Simulation summary

Formula, Symmetry, System, Theory, Result
CaSn0.75Zr0.25O3, Pnma, random alloy, HSE06, calculated band gap with spin-orbit coupling 4.75 eV; calculated least direct gap 4.89 eV
intermetallic Ta5Ru6Pd, #71, -, r2SCAN, calculated band gap with spin-orbit coupling 0.00 eV